r²SCAN predicts that orthorhombic Sc4CCl6 (Pbam) has a Fermi-level density of states of 0.36 per eV per atom.

r²SCAN gives hexagonal Hf3Zr3AuSb2 (P-62m) a Fermi-level density of states of 0.55 per eV per atom.

r²SCAN gives SrMgAu2 (R-3m) a Fermi-level density of states of 0.41 per eV per atom.

r²SCAN predicts that TaFeCoPt (Pmmm) has a Fermi-level density of states of 0.29 per eV per atom.

r²SCAN gives La2Pt3CuSi4 (P-4m2) a Fermi-level density of states of 0.40 per eV per atom.

r²SCAN predicts that orthorhombic Y3Pt2Au (Cmmm) has a Fermi-level density of states of 0.59 per eV per atom.

r²SCAN gives CaMg14Zr (P-6m2) a Fermi-level density of states of 0.53 per eV per atom.

r²SCAN gives trigonal Pd4PtAu7 (P-3m1) a Fermi-level density of states of 0.49 per eV per atom.

r²SCAN predicts that monoclinic TiTa2Te4 (C2/m) has a Fermi-level density of states of 0.37 per eV per atom.

r²SCAN predicts that tetragonal Ba3Sb2O7 (I4/mmm) has a Fermi-level density of states of 0.14 per eV per atom.

r²SCAN predicts that HoCoIn5 (P4/mmm) has a Fermi-level density of states of 0.31 per eV per atom.

r²SCAN predicts that Ca2Ni2RhGe2 (Pmma) has a Fermi-level density of states of 0.49 per eV per atom.

r²SCAN predicts that orthorhombic PdCu2Zn2 (Immm) has a Fermi-level density of states of 0.34 per eV per atom.

r2SCAN+U gives cubic AgCu3Mn4O12 (Im-3) a Fermi-level density of states of 0.46 per eV per atom.

r2SCAN+rVV10 gives rhombohedral NbW2Se4S2 (R3m) a Fermi-level density of states of 0.29 per eV per atom.

r²SCAN predicts that orthorhombic La3Al (Pmmn) has a Fermi-level density of states of 1.06 per eV per atom.

r²SCAN predicts that monoclinic Ni3Zn2B (C2/m) has a Fermi-level density of states of 0.42 per eV per atom.

r²SCAN predicts that orthorhombic HfPt6Zn5 (Cmmm) has a Fermi-level density of states of 0.19 per eV per atom.

r²SCAN predicts that monoclinic Mn3Au5 (C2/m) has a Fermi-level density of states of 0.34 per eV per atom.

r²SCAN predicts that monoclinic MnTi4S8 (C2/m) has a Fermi-level density of states of 0.35 per eV per atom.

r²SCAN predicts that monoclinic CoAl3 (C2/m) has a Fermi-level density of states of 0.24 per eV per atom.

r²SCAN gives trigonal VCr3Ga2C2 (P3m1) a Fermi-level density of states of 0.58 per eV per atom.

r2SCAN+rVV10 gives monoclinic NiNTe (P21/c) a Fermi-level density of states of 0.46 per eV per atom.

r²SCAN gives monoclinic PdTeSe (P21/m) a Fermi-level density of states of 0.40 per eV per atom.

r²SCAN predicts that monoclinic CoRh3Pt2 (C2/m) has a Fermi-level density of states of 1.17 per eV per atom.

r²SCAN predicts that orthorhombic MnFeSi (Pnma) has a Fermi-level density of states of 0.29 per eV per atom.

r²SCAN predicts that rhombohedral La2Au3 (R-3m) has a Fermi-level density of states of 0.85 per eV per atom.

r²SCAN gives tetragonal NdNi2Sb2 (P4/nmm) a Fermi-level density of states of 0.41 per eV per atom.

r²SCAN predicts that hexagonal ScRhAu (P63/mmc) has a Fermi-level density of states of 0.49 per eV per atom.

r2SCAN+rVV10 gives orthorhombic La3As2Te (Immm) a Fermi-level density of states of 0.33 per eV per atom.

r²SCAN gives Sc2TiIn3 (Cmmm) a Fermi-level density of states of 0.43 per eV per atom.

r²SCAN predicts that NiPt3 (Pnma) has a Fermi-level density of states of 0.95 per eV per atom.